{"compound": "B6 Br1 Cs3 H12 S4", "space_group": "P6_3mc", "system": "T/K = 300", "method": "DFT-r2SCAN", "κ-weighted median phonon speed [km s⁻¹]": 1.5}
{"compound": "Hg1 Mg2 Se3", "space_group": "Cc", "system": "point defect Al_{Mg}, 4a site at x = 0, y = 0.08, z = 0, growth conditions giving the lowest defect formation energy", "method": "r2SCAN+rVV10 with HSE06 band edges", "ΔH_f (E_F = E_VBM + E_g/2) [eV]": -0.24}
{"compound": "Ca1 Cu1 Sr2", "space_group": "Cmcm", "method": "DFT-r2SCAN", "formation energy relative to the convex hull [meV per atom]": 71, "cohesion energy [eV atom⁻¹]": 2.37, "crystallographic density D_x [g/cm^3]": 3.02}
{"compound": "MgAgAuIn", "space_group": "F-43m", "method": "DFT-r2SCAN", "imaginary part of the interband dielectric function at 3 eV": 7.9, "imaginary part of the interband dielectric function at 5 eV": 2.2}
{"compound": "Dy2 O5 V1", "space_group": "P2_1/c", "method": "r2SCAN+U", "modulus of rigidity [GPa]": 50, "E-modulus [GPa]": 131}
{"compound": "Sr4Cl3FAt4", "space_group": "I-42m", "method": "PET-MAD-S 1.6+D3(BJ) (machine-learned potential)", "ΔE_f [eV atom⁻¹]": -2.54}
{"compound": "Br6 Po1 Rb2", "space_group": "I4/m", "method": "DFT-HSE06", "computed band gap [eV]": 3.26}
{"compound": "monoclinic BaMo2TeO9", "method": "DFT-r2SCAN", "K/G": 1.90, "longitudinal sound velocity [km s⁻¹]": 4.23, "shear wave velocity [km s⁻¹]": 2.35, "average speed of sound [km s⁻¹]": 2.62, "Θ_D [K]": 322, "κ_min [W m⁻¹ K⁻¹]": 0.85}
{"compound": "Ir1 O4 Ti1", "space_group": "I-4m2", "method": "DFT-r2SCAN", "magnetic moment [μ_B/atom]": 0.00}
{"compound": "MgP2O6", "space_group": "C2/c", "system": "holes", "method": "HSE06 + SOC", "Seebeck coefficient (1e+18 cm⁻³ doping, 300 K) [uV/K]": 712, "Seebeck coefficient (1e+19 cm⁻³ doping, 300 K) [uV/K]": 514, "Seebeck coefficient (1e+20 cm⁻³ doping, 300 K) [uV/K]": 317, "Seebeck coefficient (1e+21 cm⁻³ doping, 300 K) [uV/K]": 124}
{"compound": "GaSe on PtTe2", "method": "HSE06 with r2SCAN's spin-orbit shift", "computed energy gap of PtTe2 [eV]": 0.646, "computed energy gap of GaSe [eV]": 2.98}
{"compound": "Pnma tin monosulfide (100)/Amm2 barium titanate (010) interface", "method": "r2SCAN+rVV10 with HSE06 band edges", "band offset VBM(SnS) − VBM(BaTiO3) [eV]": 2.87, "band offset CBM(SnS) − CBM(BaTiO3) [eV]": 0.580}
{"compound": "UMoO6", "space_group": "P21/c", "system": "temperature: 300", "method": "Boltzmann equation in PET-OMat, on a structure that the potential relaxed and DFT didn't", "average κ_L at 300 K (MLIP, BTE) [W m⁻¹ K⁻¹]": 0.87, "maximum directional lattice thermal conductivity κ_lat at T = 300 K (BTE with MLIP force constants) [W m⁻¹ K⁻¹]": 1.15, "Boltzmann-transport lattice thermal conductivity κ_l along the poorest-conducting direction at 300 K from a machine-learned force field [W m⁻¹ K⁻¹]": 0.571, "MLIP-based Boltzmann-transport lattice thermal conductivity anisotropy (highest/lowest direction) at 300 K": 2.02, "isotopically pure mean κ_L at 300 K (MLIP, BTE) [W m⁻¹ K⁻¹]": 0.87, "mean relative phonon linewidth at 300 K (BTE, machine-learning potential) [%]": 5.18}
{"compound": "Y4NpN5", "space_group": "I4/m", "method": "DFT-r2SCAN", "first-neighbor distance r(Np–N) [angstrom]": 2.40, "first-neighbor distance r(Y–N) [angstrom]": 2.43}
{"compound": "Li2AgF6", "space_group": "P42/mnm", "method": "DFT-r2SCAN", "maximum local magnetic moment [μB]": 0.39, "magnetic polarization J [T]": 0.00, "E(lowest non-FM order) − E(FM) [meV per magnetic atom]": -28}
{"compound": "calcium pernitride (CaN2)", "space_group": "I4/mmm", "method": "DFT-r2SCAN", "elastic constant C11 [GPa]": 139, "elastic constant C12 [GPa]": 50.7, "elastic constant C13 [GPa]": 25.9, "elastic constant C33 [GPa]": 339, "elastic constant C44 [GPa]": 7.7, "elastic constant C66 [GPa]": 63.6}
{"compound": "MgTiPdAu", "space_group": "F-43m", "method": "DFT-r2SCAN", "bare intraband plasma frequency ħω_p [eV]": 4.86, "energy of the lowest plasmon mode [eV]": 10.43, "−ε′/ε″ (633 nm)": 0.06, "solar absorptance of an opaque sample [%]": 42, "VLT (10 nm film) [%]": 35, "average interband ε₂ between 800 and 2500 nm": 25}
{"compound": "N2 S3 Tm4", "space_group": "C2/m", "method": "DFT-r2SCAN", "ΔE_f [eV atom⁻¹]": -2.29}
{"compound": "O6 Pb2 Pt1 Pu1", "space_group": "C2/m", "method": "r2SCAN+U", "first-neighbor distance r(Pu–O) [angstrom]": 1.88, "first-neighbor distance r(Pt–O) [angstrom]": 1.98, "first-neighbor distance r(Pb–O) [angstrom]": 2.40}
{"compound": "hollandite-type manganese(IV) oxide", "system": "T/K = 300", "method": "r2SCAN+U", "median group velocity of heat-carrying phonons along the direction of lowest thermal conductivity [km s⁻¹]": 3.1, "κ-weighted median phonon lifetime for transport along the least conductive direction [ps]": 52}
{"compound": "amorphous tungsten-nickel (71 at.% W and 29 at.% Ni)", "method": "DFT-r2SCAN", "remark": "a learned potential made the glass; some cells are partly ordered", "harmonic lattice specific heat C_V at 500 K [J/g·K]": 0.166, "harmonic lattice specific heat C_V at 600 K [J/g·K]": 0.167}
{"compound": "strontium zinc oxysulfide (SrZnOS)", "space_group": "P6_3mc", "method": "DFT-r2SCAN", "K/G": 2.09, "longitudinal sound velocity [km s⁻¹]": 5.14, "shear wave velocity [km s⁻¹]": 2.78, "average speed of sound [km s⁻¹]": 3.10, "Θ_D [K]": 345, "κ_min [W m⁻¹ K⁻¹]": 0.83}
{"compound": "O5 V1 Y2", "space_group": "P2_12_12_1", "method": "r2SCAN+U", "average volume of yttrium atoms by Bader partitioning [Å3]": 12.4, "average volume of vanadium atoms by Bader partitioning [Å3]": 7.3, "average volume of oxygen atoms by Bader partitioning [Å3]": 13.9}
{"compound": "ScRu2Ga2", "space_group": "P4/mbm", "method": "DFT-r2SCAN", "remark": "elastically unstable", "elastic constant C11 [GPa]": 197, "elastic constant C12 [GPa]": 230, "elastic constant C13 [GPa]": 98.1, "elastic constant C33 [GPa]": 336, "elastic constant C44 [GPa]": 89.7, "elastic constant C66 [GPa]": 42.7}
{"compound": "cubic perovskite magnesium metastannate", "method": "PET-MAD-S 1.6 (machine-learned potential)", "atomic volume [Å³/atom]": 12.6}
{"compound": "Y2PbAt2", "space_group": "R-3m", "method": "r2SCAN+rVV10", "atomic volume [Å³/atom]": 36.9}
{"compound": "I6 Pb1 Pd1", "space_group": "R-3m", "system": "(0001) biaxial strain, ε = -0.75%", "method": "r2SCAN-L", "remark": "doubtful: the average over energy may be far from the value at the Fermi level itself, and can even change the other way", "DOS within ~0.2 eV of E_F [states/eV per atom]": 0.485}
{"compound": "Ge3 La6 S2 Te1", "space_group": "C2/m", "method": "r2SCAN+rVV10", "atomic volume [Å³/atom]": 29.7}
{"compound": "ZrAuAl", "space_group": "P63/mmc", "system": "-1.5% uniaxial strain along [11-20]", "method": "PET-OMAD-S (machine-learned potential)", "atomic volume [Å³/atom]": 17.8}
{"compound": "Li18CaMg2Hf6Zr6N24", "space_group": "C2/m", "method": "DFT-r2SCAN", "bulk modulus B [GPa]": 152}
{"compound": "Sr3Ca5Mn7TiO24", "space_group": "Cm", "method": "r2SCAN+U", "first-neighbor distance r(Mn–O) [angstrom]": 1.86, "first-neighbor distance r(Ti–O) [angstrom]": 1.89, "first-neighbor distance r(Ca–O) [angstrom]": 2.35, "first-neighbor distance r(Sr–O) [angstrom]": 2.52}
{"compound": "K2 Nb1 O6 Ru1", "space_group": "P4/mmm", "method": "DFT (LDA)", "remark": "doubtful: it includes the strain energy of another functional's geometry", "ΔE_f [eV atom⁻¹]": -2.23}